[hybrid DFT (HSE06)] L12 TiPd3 (Pm-3m): calculated band gap Eg = 0.00 eV
[hybrid DFT (HSE06)] MgFeAlO4 (P4122), (100) face, terminated by half a layer of Fe over 2 O, from the bulk band edges: surface IP = 6.65 eV
[TPSS] KNaMg2P2 (P4mm), neutral P vacancy (site 2 of 2), relative to the pure elements, supercell of 24 atoms (remark: doubtful: it includes the strain energy of another functional's geometry): E_f = 3.83 eV
[DFT (r2SCAN)] Sc4CoZn (F-43m): main component Vzz of the EFG tensor at Co = 7.01 ×10²¹ V/m², cobalt electric field gradient (EFG) asymmetry parameter = 0.02, absolute value of the nuclear quadrupole coupling constant of cobalt = 71.2 MHz, highest zero-field quadrupole resonance frequency of the Co nuclei = 15.2 MHz, main component Vzz of the EFG tensor at Zn = -0.39 ×10²¹ V/m², zinc electric field gradient (EFG) asymmetry parameter = 0.06
[DFT (r2SCAN)] La3Fe (P-1): mean net atomic charge of La from Bader analysis = 0.46 e, mean net atomic charge of Fe from Bader analysis = -1.38 e
[r2SCAN+rVV10] C5H8ClN5O6 (P-1): formation energy relative to the convex hull = 415 meV atom⁻¹, E_coh per atom = 4.36 eV atom⁻¹, ρ = 1.99 g/cm³
[DFT (r2SCAN)] ZrP2S6 (P42/m), at T = 300 K: lattice thermal conductivity κL of an individual 100 nm crystallite along the a axis = 1.2 W m-1 K-1, b-axis lattice thermal conductivity of a single 100 nm grain = 1.2 W m-1 K-1, grain-interior phonon thermal conductivity parallel to c at 100 nm grain size = 1.4 W m-1 K-1
[DFT (r2SCAN)] V2Ru3In (P4/mmm): mean atomic volume = 14.5 Å^3/atom